DFT-r2SCAN gives SnSb2O6 (space group P-31m) an electron effective mass of 0.39 m_0.